According to r²SCAN+rVV10, ScTe2 (space group #12) has a DOS at E_F with SOC of 0.14 per eV per atom.

According to r²SCAN, ScHf3 (space group #194) has an imaginary part of the interband dielectric function at 0.5 eV of 44, an imaginary part of the interband dielectric function at 0.75 eV of 33, an imaginary part of the interband dielectric function at 1 eV of 39, an imaginary part of the interband dielectric function at 1.25 eV of 29, an imaginary part of the interband dielectric function at 1.5 eV of 23 and an imaginary part of the interband dielectric function at 2 eV of 21.

According to r²SCAN, PbHo2S4 (space group Pnma) has an average net Bader charge per Pb atom of 1.16 e, an average net Bader charge per Ho atom of 1.98 e and an average net Bader charge per S atom of -1.28 e.

At the r²SCAN level, Y3IrIn (space group #69) shows a calculated band gap E_g of 0.00 eV.

According to r²SCAN, La6Co3Bi (space group #11) has a net spin moment of 0.00 Bohr magnetons per atom.

According to r²SCAN+rVV10, Tl2Te3 (space group #9) has a pressure derivative of the band gap of -104 meV/GPa, a calculated volume deformation potential of the band gap a_V of 2.29 eV, a calculated volume deformation potential of the minimum direct band gap of 0.60 eV and a bulk modulus −V(∂P/∂V) of 22.1 GPa.

At the HSE level, Tb2MnSe4 (space group #227) (remark: with a line 84% as strong at 183 cm⁻¹) shows a strongest IR-active phonon frequency from the HSE06 hybrid functional of 121 cm-1.

At the r²SCAN+U level, RbBaMnO4 (space group #62) shows a depth of the opposite-spin VBM below the overall VBM of 1.25 eV and an E_CBM(opposite spin) − E_CBM of 0.81 eV.

According to r²SCAN, ordered MnGa0.5Al0.5 (space group #123) has a worst-axis ρ_0λ of 27.6 ×10⁻¹⁶ Ω m².

According to r²SCAN, Ag2VO3F (space group #14) has an effective electron mass in the b direction of 3.7 m_e, a conduction-band effective mass 19° off the bc-plane normal of 15 m_e and a m_e* at 19° from c of 40 m_e.

At the r²SCAN with spin–orbit coupling level, BiTeO4F (space group #12) shows a r2SCAN band gap with spin-orbit coupling of 2.56 eV.

At the r²SCAN level, CdZr2Al (space group #123) shows a second-order elastic constant C13 of 68.34 GPa, a second-order elastic constant C33 of 149.7 GPa, a second-order elastic constant C44 of 76.50 GPa, an isotropic Poisson ratio (VRH) of 0.291, a polycrystalline longitudinal sound velocity of 4.939 km s⁻¹ and a transverse elastic wave velocity in the polycrystal of 2.683 km s⁻¹.

According to r²SCAN, BiMg2GaO6 (space group #146) has a dominant Raman mode frequency of 640 cm-1, a percentage of the total Raman spectral area in the strongest line of 58, a scattering efficiency of the strongest Raman-active phonon of 1600 ×10⁻⁹ per cm per sr, a combined scattering efficiency of all Raman-active modes of 2800 ×10⁻⁹ per cm per sr and an average electronic dielectric constant of 4.60.

At the LAK level, SrLaAl2Si2 (space group #164) shows a cell volume per atom of 24.2 A^3/atom.

According to r²SCAN, V2Mo (space group I4/mmm) has a reflectance trough wavelength of 400 nm and a R_min at the reflectivity dip of 54 %.

According to Stillinger-Weber (force field), ordered Cd0.25Zn0.75Te (space group #121) has a Hill-averaged shear modulus G_H of 20.79 GPa, a VRH-averaged elastic modulus E of 54.94 GPa, a second-order elastic constant C11 of 74.58 GPa, a second-order elastic constant C12 of 41.81 GPa, a second-order elastic constant C13 of 39.29 GPa and a second-order elastic constant C33 of 71.70 GPa.

According to r²SCAN, YZn2 (space group #74) has a net spin moment of 0.00 Bohr magnetons per atom.

According to r²SCAN with spin–orbit coupling, Cs3NiCl7 (space group P4/mbm) has a r2SCAN band gap with spin-orbit coupling of 0.82 eV.

At the r²SCAN level, Y3Ni7As4 (space group #12) shows a mean Bader basin volume V_Bader of Y of 14.0 Å^3, a mean Bader basin volume V_Bader of Ni of 13.3 Å^3 and a mean Bader basin volume V_Bader of As of 19.0 Å^3.

At the GGA-PBEsol level, ZnAl2SnO6 (space group #146) (R3 ordered phase, 46% dissimilar pairs) shows a calculated band gap E_g of 2.83 eV.

At the HSE level, a Sb_S center in Ag2In2SSe3 (space group #5) (1 in every 4 substituted) shows a calculated largest spacing between adjacent energy levels near the Fermi level of 0.412 eV and a calculated energy of the lowest unoccupied state relative to the highest occupied state of 0.000 eV.

According to r²SCAN+rVV10 shifted to the HSE06 gap, RbGaHfSe3 (space group #11) has a calculated absorption onset relative to the band gap of 0.42 eV, a photon energy at which the direct absorption coefficient reaches 10 μm⁻¹ of 2.09 eV and a limiting efficiency of a 0.5-micrometre-thick solar cell based on the direct absorption spectrum of 10.3 %.

According to r²SCAN+rVV10, Pm-3n Mo3Ge(110) on P63/mmc Cr2AlC(0001) has a work of interfacial separation of 5.09 J/m2, a smallest cross-interface atomic separation of 2.22 angstrom and a work function of Mo3Ge minus that of Cr2AlC of -0.726 eV.

According to r²SCAN, PbBiO(PO4) (space group #2) has a bulk modulus B_0 of 45 GPa.

According to r²SCAN+rVV10 with HSE06 band edges, hexagonal Co(0001) on a cubic C(111) substrate (remark: this method failed a lab check: a barrier's change between two metals on one substrate) has an n-type barrier height of 4.51 eV and a p-type barrier height of 0.794 eV.

According to r²SCAN, ordered W2.5Mo0.5Cr2 (space group #123) has a worst-axis ρ_0λ of 14.8 ×10⁻¹⁶ Ω m² and a current spin polarization of -22 %.

According to r²SCAN+rVV10, amorphous Al88Zr12 oxide (remark: a learned potential made the glass) has a volumetric mass density of 3.556 g/cm3, an E of 161.791 GPa, a ⟨CN_cation⟩ of 4.879, an average bond length of 1.865 angstrom and an energy of formation of -3.291 eV/atom.

According to r²SCAN, Mg2Ni2Ga (space group #71) has a Drude plasma energy ħΩ_p of 5.97 eV, an rms electron group velocity at E_F of 6.88 ×10⁵ m/s, a ρ_0λ product of 10.0 ×10⁻¹⁶ Ω m², a lowest free-carrier plasma energy of 4.59 eV, a maximum plasma frequency of 7.55 eV and a product of resistivity and electron mean free path along the most favourable axis of 6.68 ×10⁻¹⁶ Ω m².

According to r²SCAN, a Li_Se center (site 2 of 2) in gamma-GaSe (1 in every 14 substituted) has a M_tot per cell of 1 μB and a maximum site-projected spin moment of 0.087 μB.

At the r²SCAN level, NaBiS2 (space group R-3m) shows an average net Bader charge per Na atom of 0.86 e, an average net Bader charge per Bi atom of 1.38 e and an average net Bader charge per S atom of -1.12 e.

According to r²SCAN, ThIr2Si2 (space group #129) has a cell volume per atom of 17.3 A^3/atom.

At the r²SCAN with HSE06 band edges level, W on GaP(001) (remark: this method failed a lab check: a barrier's change between two contacts on one III–V crystal; this method failed a lab check: a barrier's change between two nitrides or other such compounds on Si or Ge) shows an n-type barrier height of 1.04 eV and a p-type barrier height of 1.19 eV.